| Formula | Symmetry | Method | Remark | Mass enhancement m*/m from DFT+DMFT | DMFT Sommerfeld coefficient Cel/T per formula unit [mJ/(mol K²)] |
|---|---|---|---|---|---|
| Ti4VN4 | I4/m | PBEsol+DMFT at 600 K, paramagnetic | with its metals' d counts shifted unequally | 1.58 | 24.6 |